First-principles data

Calculations on the (100) facet of Sr2Zn3As2O2 (space group I4/mmm, #139) (8.1 Å film) with vdW-DF3-opt2 yield a theoretical band gap of 0.2 eV.
Calculations on SrPtO3 (space group Cmcm, #63) with r2SCANh yield a theoretical band gap of 2.4 eV.
Calculations on a (001)-oriented slab of Ra2AuO3 (about 13 Å thick (on the ordered crystal's own axes), with Sr for the outermost Ra) with HSE06 yield a theoretical band gap of 0.0 eV.
Calculations on Ca3MoO6 (space group C2/m, #12) with HSE06 yield a theoretical band gap of 3.7 eV.
Calculations on α-elemental tin (on the r2SCAN structure) with HISS yield a theoretical band gap of 0.0 eV. Experiment gives Sn (Fd-3m) a band gap of 0.0 eV (α (gray tin), zero-gap).
With HSE12s, we obtain for SiSO (space group I2_12_12_1, #24) a theoretical band gap of 4.8 eV.
Calculations on Na5InO4 (space group P2/m, #10) with HSE06 yield a theoretical band gap of 2.9 eV.
With M06-HF, we obtain for MgSnPSb (space group I2_12_12_1, #24) (on the lattice of MgSnPAs) a theoretical band gap of 5.0 eV.
Calculations on Ba7CaIr2O12 (space group R32, #155) with r²SCAN yield a theoretical band gap of 0.1 eV.
With HSE03+SOC, we obtain for Ta3P5 (space group Cmcm, #63) a theoretical band gap of 0.0 eV.
With HSE06, we obtain for Y2GeCl2 (space group R-3m, #166) a theoretical band gap of 0.5 eV.
Calculations on Mn3Co20B6 (space group Fm-3m, #225) with r²SCAN yield a theoretical band gap of 0.0 eV.
With HSE06, we obtain for ZnS (space group P63mc) a theoretical band gap of 3.4 eV. In the lab, ZnS (sphalerite, F-43m) shows a band gap of 3.6 eV (at Γ).
With r2SCAN+U, we obtain for Li3CrCl6 (space group R-3, #148) a theoretical band gap of 3.0 eV.
With HSE06+D3(BJ), we obtain for BiIn3S2Te4 (space group R3m, #160) (on the lattice of BiSc3S2Te4) a theoretical band gap of 0.0 eV.
Calculations on Na2Sn(PO4)2 (space group P-3, #147) with HSE06 yield a theoretical band gap of 5.8 eV.
Calculations on Nb2MoO7 (space group P1, #1) with r2SCAN+rVV10 yield a theoretical band gap of 0.0 eV.
With HSE06, we obtain for Cs2LiAsO3 (space group P2_1/m, #11) a theoretical band gap of 4.0 eV.
Calculations on MgCdS2 (space group P-4m2, #115) with HSE06 yield a theoretical band gap of 3.1 eV.
With HSE06, we obtain for Hf6SnBi2 (space group P-62m, #189) (+1.5% uniaxial strain along [0001]) a theoretical band gap of 0.0 eV.
With BEEF-vdW, we obtain for TiCu5 (space group F-43m, #216) (+1% uniaxial strain along [110]) a theoretical band gap of 0.0 eV.
Calculations on thortveitite-type cadmium diarsenate with HSE06 yield a theoretical band gap of 3.7 eV.
Calculations on Pd7Te4 (space group P2_12_12, #18) with r²SCAN yield a theoretical band gap of 0.0 eV.
With r²SCAN, we obtain for Y2ZnIn (space group Fm-3m, #225) a theoretical band gap of 0.0 eV.
With WC, we obtain for LuTe (space group P-6m2) a theoretical band gap of 0.0 eV.
With r²SCAN, we obtain for Fe2Co5Ni5 (space group C2/m, #12) (-0.5% biaxial strain in the (010) plane) a theoretical band gap of 0.0 eV.
Calculations on Sc4CoNi2 (space group R-3m, #166) with r²SCAN yield a theoretical band gap of 0.0 eV.
With HSE06, we obtain for KMoO2(PO4) (space group Fddd, #70) a theoretical band gap of 4.4 eV.
Calculations on S (elemental sulfur) (space group R-3, #148) with HSE06 yield a theoretical band gap of 3.0 eV. In experiments on S (Fddd), the band gap is 2.65 eV (298 K).
With r²SCAN, we obtain for double perovskite strontium aluminum niobate (+1% biaxial strain in the (111) plane) a theoretical band gap of 3.4 eV.
Calculations on CoPdO4 (space group Imm2) with HSE06 yield a theoretical band gap of 0.0 eV.
Calculations on Mg3MnS4 (space group P2/c) with HSE06 yield a theoretical band gap of 3.5 eV.